1. CuAlCl4 (copper(I) tetrachloroaluminate) [I-4]: PET-OMAD-S+D3(BJ) (machine-learned potential) (remark: doubtful: it relaxed to a cell whose proportions differ from the given one's by over 8%) unit cell volume (Z = 2) 262.9 Å³
2. Sr2Pt3InSi4 [P-4m2]: r2SCAN meta-GGA unit cell volume 191.8 Å³, number of atoms in the cell 10, volume per atom 19.18 Å³
3. La2Cu2O5 [Pnma]: r²SCAN+U unit cell volume 582.8 Å³, number of atoms in the cell 36
4. Y2ZnH2 [I4/mmm]: GGA-PBEsol unit cell volume (10 atoms) 156.2 Å³, volume per atom 15.62 Å³
5. Sc10Sb3As5Te2 [Amm2]: GGA-PBEsol unit cell volume 889.4 Å³, number of formula units Z 2
6. Al3B3Sb4As2 [P3m1]: r2SCAN meta-GGA unit cell volume (Z = 1) 262.0 Å³
7. ordered Ba0.75Ca0.25Se [P4/mmm]: DFT-LDA unit cell volume 257.8 Å³, number of atoms in the cell 8, volume per atom 32.22 Å³
8. SrAg2GeS2Se2 [C2]: r²SCAN+rVV10 unit cell volume (16 atoms) 377.8 Å³, volume per atom 23.61 Å³
9. EuF2 (europium(II) fluoride) [Fm-3m]: BEEF-vdW unit cell volume 211.3 Å³, number of formula units Z 4
10. Zr3HfCN3 [Amm2]: r²SCAN+SOC unit cell volume (16 atoms) 195.0 Å³
11. Ca2PdCu3Ga4 [P-4m2]: r2SCAN meta-GGA unit cell volume 177.0 Å³, number of atoms in the cell 10
12. Mg3ZnO4 [R-3m]: r2SCAN meta-GGA unit cell volume (hexagonal axes) 224.6 Å³, number of formula units Z 3